PBEsol + SOC gives V4AuGaC2 [P-6m2] an electrical resistivity along the a axis at 300 K of 15 μΩ cm and a resistivity ρc at T = 300 K of 47 μΩ cm. DFT-r2SCAN predicts that monoclinic Cs2H6TeO6Cl2 [P2_1/c] has a Vzz(Cs) of 4.18 ×10²¹ V/m², a cesium electric field gradient (EFG) asymmetry parameter of 0.69, an absolute value of eQV_zz/h at the cesium nucleus of 0.347 MHz, a highest NQR transition frequency for Cs of 0.071 MHz, a Vzz(Te) of -5.10 ×10²¹ V/m² and a tellurium electric field gradient (EFG) asymmetry parameter of 0.53. r2SCAN+rVV10 shifted to the HSE06 gap predicts that AgUI6 [P-31m] has a computed onset energy in excess of the band gap Eg of 0.11 eV, a threshold energy for direct absorption of 10 per micrometer of 1.81 eV, a direct absorption coefficient at 589 nm of 7.9 per μm and an ideal solar cell efficiency η (thickness L = 0.5 μm, direct absorption) of 29.6 %. DFT-HSE06 predicts that an oxygen-site vacancy in columbite-type magnesium metaniobate (site 8d at 0.08 0.12 0.59) (remark: further charges may be stable) has a ZPL position for hole capture by a center of charge +1 of 3.66 eV, a relaxation energy for hole capture in charge state +1 of 1.23 eV, a mean phonon energy Eph for capture of a hole by the +1 charge state of 78 meV, a lower bound on the Huang–Rhys factor S for hole capture in charge state +1 of 15.8, a classical NMP hole-capture barrier (initial charge state +1) of 1.21 eV and a photoluminescence peak energy for radiative recombination of a valence-band hole with the defect in charge state +1 of 2.43 eV. DFT-r2SCAN predicts that monoclinic Nb8V2W intermetallic [C2/m] has a net magnetization of 0.0 μB/atom. DFT-r2SCAN predicts that tetragonal TiNbPdAl intermetallic [P4mm] has a Vzz(Ti) of -1.75 ×10²¹ V/m², a titanium electric field gradient (EFG) asymmetry parameter of 0.66, an absolute value of eQV_zz/h at the titanium nucleus of 10.4 MHz, a highest NQR transition frequency for Ti of 2.14 MHz, a Vzz(Nb) of 1.61 ×10²¹ V/m² and a niobium electric field gradient (EFG) asymmetry parameter of 0.30. DFT-r2SCAN gives trigonal SnGeC4 [P3m1] a mean density of states in a window of roughly ±0.4 eV centred on EF of 0.163 states/eV per atom. r2SCAN with HSE06 band edges predicts that LaSi2 in contact with BP(001) (remark: this method failed a lab check: a barrier's change between two contacts on one III–V crystal; this method failed a lab check: a barrier's change between two nitrides or other such compounds on Si or Ge) has an n-type SBH of 0.845 eV and a p-type SBH of 1.10 eV. DFT-r2SCAN gives orthorhombic Mg2In intermetallic [Pmmn] a formation energy per atom of -0.1 eV/atom. DFT-HSE06 predicts that monoclinic MoP4O12 [C2/c] has a size of the largest magnetic moment inside any molybdenum atomic sphere of 1.12 Bohr magnetons. DFT-r2SCAN gives monoclinic Nb2Cr4Si3C3 [C2/c] an average net Bader charge per Nb atom of 1.44 e, an average net Bader charge per Cr atom of 0.91 e, an average net Bader charge per Si atom of -0.59 e and an average net Bader charge per C atom of -1.58 e. r2SCAN+U gives tetragonal nickel platinum hafnium oxide NiPtHfO6 [P4_2nm] (at 300 K) a lattice thermal conductivity κL of an individual 100 nm crystallite along the a axis of 4.8 W m⁻¹ K⁻¹, a b-axis lattice thermal conductivity of a single 100 nm grain of 4.8 W m⁻¹ K⁻¹ and a grain-interior phonon thermal conductivity parallel to c at 100 nm grain size of 3.4 W m⁻¹ K⁻¹. PET-OMAD-S (machine-learned potential) gives rock-salt HfC [Fm-3m] (remark: without LO-TO splitting) an ω_max(Γ) of 400 cm⁻¹. DFT-r2SCAN gives tetragonal bismuth hafnium tin oxide BiHfSnO6 [P4_2nm] an unscreened plasma energy of the conduction electrons of 2.35 eV, a lowest unscreened intraband plasma energy over electric-field directions of 0.50 eV, a first (lowest) plasmon energy of 1.25 eV, a width Δ(ħω) of the transparency band above the plasmon of 0.54 eV, a solar absorptance of an opaque sample of 74 % and a T_lum (film thickness 10 nm) of 73 %. DFT-r2SCAN predicts that orthorhombic calcium palladium fluoride Ca2PdF6 [Cmce] has a formation energy per atom of -3.3 eV/atom. r2SCAN+rVV10 predicts that triclinic CuCdCl4·4H2O [P-1] has a second-order elastic constant C11 of 44.4 GPa, a second-order elastic constant C12 of 19.3 GPa, a second-order elastic constant C13 of 27.8 GPa, a second-order elastic constant C22 of 37.9 GPa, a second-order elastic constant C23 of 19.3 GPa and a second-order elastic constant C33 of 53.6 GPa. HSE06 + SOC gives the In0.6875Al0.1875Ga0.125As/AlSb heterojunction, strained to GaSb (001) an Ec(AlSb) - Ec(In0.6875Al0.1875Ga0.125As) of 1.163 eV, an Ev(In0.6875Al0.1875Ga0.125As) - Ev(AlSb) of -0.199 eV, a computed energy gap of In0.6875Al0.1875Ga0.125As of 0.492 eV and a computed energy gap of AlSb of 1.456 eV. DFT-HSE06 predicts that indium on the cadmium site in rhombohedral CdGaPS [R3m] has an E(+/0) - E_VBM of 2.11 eV and an E_CBM - E(+/0) of 0.02 eV. DFT-HSE06 gives rhombohedral cadmium mercury sulfide CdHgS2 [R3m] (at 6 GPa) a computed smallest direct gap of 1.159 eV. r2SCAN+U predicts that triclinic Mn2FeV3(PO4)6 [P1] has a second-order elastic constant C44 of 65.0 GPa, a second-order elastic constant C55 of 58.0 GPa, a second-order elastic constant C66 of 60.0 GPa, a second-order elastic constant C14 of 1.6 GPa, a second-order elastic constant C15 of -3.0 GPa and a second-order elastic constant C16 of 0.7 GPa. r2SCAN+rVV10 predicts that triclinic C11H12O6 [P-1] has a G-modulus of 6.5 GPa, an elastic modulus (E) of 16.8 GPa, a negative ratio of transverse to axial strain of 0.30, a ρ_calc of 1.58 g/cm^3, a bulk modulus of 13.0 GPa and a universal elastic anisotropy (AU) of 5.5. r2SCAN with HSE06 band edges gives Tb in contact with ZnSe(110) (remark: this method failed a lab check: a barrier's change between two contacts on one III–V crystal; this method failed a lab check: a barrier's change between two nitrides or other such compounds on Si or Ge; 4f levels left out) an n-type SBH of 0.23 eV and a p-type SBH of 2.06 eV. DFT-r2SCAN gives tetragonal In8Bi intermetallic [I4/mmm] a N(EF) of 0.45 per eV per atom. r2SCAN+rVV10 predicts that rhombohedral Ba2PtGa intermetallic [R3m] has a second-order elastic constant C11 of 42.0 GPa, a second-order elastic constant C12 of 25.3 GPa, a second-order elastic constant C13 of 3.0 GPa, a second-order elastic constant C33 of 20.2 GPa, a second-order elastic constant C44 of 1.5 GPa and a second-order elastic constant C14 of 0.6 GPa.